When Ca2Pd6Si3 [P-62m] is calculated with DFT-r2SCAN, the ΔE_hull is 78 meV atom⁻¹, the crystal binding energy relative to isolated atoms is 4.62 eV atom⁻¹, the DOS at the Fermi level is 0.37 per eV per atom, the band value of the electronic specific heat coefficient is 9.6 mJ/(mol K²) and the density is 6.89 g cm⁻³.
We ran PBEsol+DMFT on the (110) surface of Ta-Pd compound TaPd [P4/nmm, No. 129] (slab thickness = 9.3 Å) and found that its Sommerfeld parameter γ is 3.626 mJ/(mol K²).
When Y3RhIr2In2Ge [Amm2] is calculated with DFT-r2SCAN, the ΔE_hull is 30 meV atom⁻¹, the crystal binding energy relative to isolated atoms is 5.39 eV atom⁻¹, the DOS at the Fermi level is 0.62 per eV per atom, the band value of the electronic specific heat coefficient is 13.05 mJ/(mol K²), the density is 9.58 g cm⁻³ and the heat of formation with spin-orbit effects included is -0.854 eV atom⁻¹.
When Sr3Ca3TiS8 [R-3m] is calculated with r²SCAN+rVV10, the heat capacity at constant volume (50 K) is 76 J/(mol K), the heat capacity at constant volume (100 K) is 208 J/(mol K), the heat capacity at constant volume (200 K) is 315 J/(mol K), the heat capacity at constant volume (298 K) is 346 J/(mol K), the heat capacity at constant volume (600 K) is 368 J/(mol K) and the heat capacity at constant volume (1000 K) is 372 J/(mol K).
When yttrium indium nitride (Y4InN3) [P6_3/mmc, No. 194] is calculated with r²SCAN, harmonic, at constant volume, the r2SCAN harmonic phonon heat capacity at 298 K is 172.8 J/(mol K).
We ran r²SCAN+U on Rb2CoO3 [Cmce] and found that its S_vib(50 K) is 25.2 J/(mol K), its S_vib(100 K) is 68.4 J/(mol K), its S_vib(200 K) is 135.0 J/(mol K), its S_vib(298 K) is 183.0 J/(mol K), its S_vib(600 K) is 277.8 J/(mol K) and its S_vib(1000 K) is 351.6 J/(mol K).
When NbVNi6 [Pmm2] is calculated with DFT-r2SCAN, the ΔE_hull is 16 meV atom⁻¹, the crystal binding energy relative to isolated atoms is 5.11 eV atom⁻¹, the DOS at the Fermi level is 0.76 per eV per atom, the band value of the electronic specific heat coefficient is 14.40 mJ/(mol K²) and the density is 8.98 g cm⁻³.
When kotulskite (PdTe) [P63/mmc] is calculated with r²SCAN, quasi-harmonic to first order, at constant pressure, with the electrons' part, if any, the heat capacity at constant pressure at 300 K (r2SCAN) is 51.2 J/(mol K). In the lab, PdTe (P63/mmc) shows a heat capacity of 51.3 J/(mol K) (kotulskite, 298.15 K).
When the Y-Ru-Cu compound Y4RuCu3 [P4/mmm, No. 123] is calculated with DFT-r2SCAN, the ΔE_hull is 13 meV atom⁻¹, the crystal binding energy relative to isolated atoms is 4.57 eV atom⁻¹, the DOS at the Fermi level is 0.62 per eV per atom, the band value of the electronic specific heat coefficient is 11.60 mJ/(mol K²) and the density is 6.56 g cm⁻³.
We ran DFT-r2SCAN on the Mg-In compound MgIn11 [P4/mmm, No. 123] and found that its crystal binding energy relative to isolated atoms is 2.36 eV atom⁻¹, its DOS at the Fermi level is 0.41 per eV per atom, its band value of the electronic specific heat coefficient is 11.6 mJ/(mol K²) and its density is 6.95 g cm⁻³.
When the Mg-Sc-Y-Al compound MgScYAl [F-43m, No. 216] is calculated with PET-OMAD-S (machine-learned potential), the lowest zone-center optical phonon frequency (negative if imaginary) is 179.1 1/cm, the coefficient of linear expansion at 300 K averaged over the three principal axes is 14.20 ×10⁻⁶ K⁻¹, the Grüneisen coefficient at a temperature of 300 K is 1.361, the constant-pressure heat capacity (Cp) at 300 K is 94.60 J/(mol K) and the entropy at 298.15 K is 125.76 J/(mol K).
When barium strontium oxide (Ba2SrO3) [P-3m1, No. 164] is calculated with DFT-r2SCAN, the lowest zone-center optical phonon frequency (negative if imaginary) is 57.27 1/cm, the coefficient of linear expansion at 300 K averaged over the three principal axes is 13.47 ×10⁻⁶ K⁻¹, the in-plane (⊥ c) coefficient of linear thermal expansion at 300 K is 13.55 ×10⁻⁶ K⁻¹, the c-axis coefficient of thermal expansion (CTE) at 300 K is 13.29 ×10⁻⁶ K⁻¹, the Grüneisen coefficient at a temperature of 300 K is 1.689 and the constant-pressure heat capacity (Cp) at 300 K is 141.78 J/(mol K).
We ran DFT-r2SCAN on strontium nickel antimonide (Sr2Ni3Sb4) [P-4m2, No. 115] and found that its ΔE_hull is 32 meV atom⁻¹, its crystal binding energy relative to isolated atoms is 3.68 eV atom⁻¹, its DOS at the Fermi level is 0.47 per eV per atom, its band value of the electronic specific heat coefficient is 9.90 mJ/(mol K²), its density is 6.68 g cm⁻³ and its heat of formation with spin-orbit effects included is -0.603 eV atom⁻¹.
We ran DFT-r2SCAN on La2Os2Ge2C [C2/m] and found that its ΔE_hull is 0.0 meV atom⁻¹, its crystal binding energy relative to isolated atoms is 6.29 eV atom⁻¹, its DOS at the Fermi level is 0.49 per eV per atom, its band value of the electronic specific heat coefficient is 7.98 mJ/(mol K²), its density is 9.78 g cm⁻³ and its heat of formation with spin-orbit effects included is -0.648 eV atom⁻¹.
When MgIn3Ga2 [C2/m] is calculated with DFT-r2SCAN, the crystal binding energy relative to isolated atoms is 2.44 eV atom⁻¹, the DOS at the Fermi level is 0.37 per eV per atom, the band value of the electronic specific heat coefficient is 5.16 mJ/(mol K²) and the density is 6.14 g cm⁻³.
When Cu6Sn5 with Co substituted for 4 of the 12 Cu atoms and Al for 1 of the 10 Sn atoms is calculated with DFT-r2SCAN, the excess volume relative to the pure elements is -7.87 %, the heat of formation (ΔH_form) is -0.0516 eV/atom and the decomposition energy (compound minus competing phases) is 0.036 eV/atom.
We ran DFT-r2SCAN on the Ni-In compound NiIn5 [Pmma, No. 51] and found that its crystal binding energy relative to isolated atoms is 2.85 eV atom⁻¹, its DOS at the Fermi level is 0.36 per eV per atom, its band value of the electronic specific heat coefficient is 5.10 mJ/(mol K²) and its density is 7.87 g cm⁻³.
We ran DFT-r2SCAN on silver lead cadmium oxide (AgPbCdO4) [Imma, No. 74] and found that its ΔE_hull is 61 meV atom⁻¹, its crystal binding energy relative to isolated atoms is 3.37 eV atom⁻¹, its DOS at the Fermi level is 0.06 per eV per atom, its band value of the electronic specific heat coefficient is 1.05 mJ/(mol K²), its density is 7.90 g cm⁻³ and its heat of formation with spin-orbit effects included is -0.750 eV atom⁻¹.
When monoclinic Cu2GeS3 is calculated with r²SCAN, harmonic, the r2SCAN first phonon gap ω_top/ω_bottom (no gap = 1) is 1.36, the zero-point energy (r2SCAN) is 38.6 meV atom⁻¹ and the S_vib(298 K, r2SCAN) is 182.4 J/(mol K). Experiment gives it a standard entropy of 189 J/(mol K) (298 K, EMF).
We ran DFT-r2SCAN on the Fe-Ni-Pd compound FeNiPd6 [P4/mmm, No. 123] and found that its ΔE_hull is 44 meV atom⁻¹, its crystal binding energy relative to isolated atoms is 4.31 eV atom⁻¹, its DOS at the Fermi level is 0.84 per eV per atom, its band value of the electronic specific heat coefficient is 15.76 mJ/(mol K²) and its density is 10.97 g cm⁻³.
When barium zinc oxide (BaZn3O4) [Pmn2_1, No. 31] is calculated with PET-MAD, harmonic, at constant volume, on a structure that the potential relaxed and DFT didn't, the harmonic heat capacity at 298 K by a learned potential is 165.6 J/(mol K).
We ran DFT-r2SCAN on the Sr-Cu-Sn compound Sr2CuSn6 [Amm2, No. 38] and found that its ΔE_hull is 38 meV atom⁻¹, its crystal binding energy relative to isolated atoms is 3.38 eV atom⁻¹, its DOS at the Fermi level is 0.36 per eV per atom, its band value of the electronic specific heat coefficient is 7.65 mJ/(mol K²), its density is 6.18 g cm⁻³ and its heat of formation with spin-orbit effects included is -0.371 eV atom⁻¹.
We ran DFT-r2SCAN on Sr2Mg16Zn [R3m] and found that its ΔE_hull is 27 meV atom⁻¹, its crystal binding energy relative to isolated atoms is 1.75 eV atom⁻¹, its DOS at the Fermi level is 0.45 per eV per atom, its band value of the electronic specific heat coefficient is 19.9 mJ/(mol K²) and its density is 2.18 g cm⁻³.
We ran PBEsol+DMFT on PtNi4 [I4/m] (+0.8% biaxial strain in the (001) plane) and found that its Sommerfeld parameter γ is 66.20 mJ/(mol K²).
We ran r²SCAN+rVV10 on amorphous As5Te50Se45 (remark: a learned potential made the glass) and found that its S_vib at T = 300 K is 5.82 k_B per atom and its ZPVE is 19.8 meV atom⁻¹.
We ran PBEsol+DMFT on the Sc-Nb-Mn-Fe compound ScNbMnFe [P4_2/mmc, No. 131] (biaxial ε∥ = +1.5%, (001) plane) and found that its Sommerfeld parameter γ is 19.420 mJ/(mol K²).
When PtAu6Zn [I4/mmm] is calculated with DFT-r2SCAN, the ΔE_hull is 66 meV atom⁻¹, the crystal binding energy relative to isolated atoms is 3.55 eV atom⁻¹, the DOS at the Fermi level is 0.32 per eV per atom, the band value of the electronic specific heat coefficient is 6.00 mJ/(mol K²), the density is 17.8 g cm⁻³ and the heat of formation with spin-orbit effects included is -0.091 eV atom⁻¹.
When strontium platinum gallium nitride (Sr2PtGaN) [P2_1/m, No. 11] is calculated with DFT-r2SCAN, the ΔE_hull is 55 meV atom⁻¹, the crystal binding energy relative to isolated atoms is 4.20 eV atom⁻¹, the DOS at the Fermi level is 0.31 per eV per atom, the band value of the electronic specific heat coefficient is 3.60 mJ/(mol K²), the density is 6.63 g cm⁻³ and the heat of formation with spin-orbit effects included is -0.802 eV atom⁻¹.
We ran DFT-r2SCAN on Rb2O2H2SeCl4 [Cmc2_1, No. 36] and found that its S_vib(50 K) is 67 J/(mol K), its S_vib(100 K) is 162 J/(mol K), its S_vib(200 K) is 296 J/(mol K), its S_vib(298 K) is 384 J/(mol K), its S_vib(600 K) is 551 J/(mol K) and its S_vib(1000 K) is 679 J/(mol K).
When the Y-Cu-Ga compound Y2CuGa [P4/mmm, No. 123] is calculated with DFT-r2SCAN, the ΔE_hull is 67 meV atom⁻¹, the crystal binding energy relative to isolated atoms is 4.18 eV atom⁻¹, the DOS at the Fermi level is 0.71 per eV per atom, the band value of the electronic specific heat coefficient is 6.72 mJ/(mol K²) and the density is 5.88 g cm⁻³.
We ran DFT-r2SCAN on Fe4Ni3Pd [Pmma] and found that its ΔE_hull is 47 meV atom⁻¹, its crystal binding energy relative to isolated atoms is 4.65 eV atom⁻¹, its DOS at the Fermi level is 0.60 per eV per atom, its band value of the electronic specific heat coefficient is 11.36 mJ/(mol K²) and its density is 8.86 g cm⁻³.
When cesium chromium selenide (Cs3Cr2Se4) [C2/c, No. 15] is calculated with r²SCAN+rVV10, the ΔE_hull is 31 meV atom⁻¹, the crystal binding energy relative to isolated atoms is 3.38 eV atom⁻¹, the DOS at the Fermi level is 0.23 per eV per atom, the band value of the electronic specific heat coefficient is 4.77 mJ/(mol K²) and the density is 4.50 g cm⁻³.